Simulation summary

PET-MAD-S 1.6 (machine-learned potential) run on CsCl-type scandium antimonide finished: cell volume V (2 atoms) = 47.88 Å³
DFT (r2SCAN) run on TlPbCl3 (thallium lead trichloride) (space group Pnma, #62) finished: cell volume = 641.2 Å³, number of formula units Z = 4, volume per atom = 32.06 Å³
DFT (r2SCAN) run on CrFe3Si4 (space group R3, #146) finished: cell volume (hexagonal axes, Z = 3) = 270.7 Å³
DFT-PBEsol run on 2H-InCuO2 (space group P63/mmc, #194) finished: conventional cell volume (8 atoms) = 109.5 Å³
DFT (r2SCAN) run on CaYGe2 (space group Amm2, #38) finished: unit-cell volume = 187.5 Å³, number of atoms in the cell = 8, volume per atom = 23.44 Å³
hybrid DFT (HSE06) run on Ti3MoWAl (space group I4/mmm) finished: cell volume (Z = 4) = 383.8 Å³
DFT (r2SCAN) run on Hg2Mg4S2Te3Se (space group Cm, #8) finished: unit cell volume (24 atoms) = 703.2 Å³
DFT-PBE run on ZrSi5N8 (space group Pm, #6) finished: volume of the conventional unit cell (14 atoms) = 163.5 Å³
DFT (LDA) run on monoclinic copper germanium sulfide finished: cell volume = 419.6 Å³, number of formula units Z = 4
r2SCAN+rVV10 run on HfP2S2 (space group P-3m1, #164) finished: volume of the conventional unit cell (5 atoms) = 108.4 Å³
MACE-MPA-0 (machine-learned potential) run on Li2Cd2NP (space group R3m) finished: volume of the unit cell (hexagonal axes, 18 atoms) = 288.6 Å³
DFT (r2SCAN) run on HfCuAu (space group P4/mmm) finished: unit cell volume = 100.1 Å³, number of formula units Z = 2, volume per atom = 16.68 Å³
SevenNet-l3i5 (machine-learned potential) run on Fe3Co (space group P4/nmm, #129) finished: cell volume (8 atoms) = 94.11 Å³
DFT (r2SCAN) run on Hf3CoNi2Al3 (space group P-62m, #189) finished: volume of the conventional unit cell (Z = 1) = 138.3 Å³, volume per atom = 15.37 Å³
PBE+D3(BJ) run on MgI2O6 (space group P3, #143) finished: volume of the unit cell (Z = 1) = 127.2 Å³
PBE+D3(BJ) run on Sb4STe5 (space group Pm, #6) finished: unit-cell volume (10 atoms) = 303.1 Å³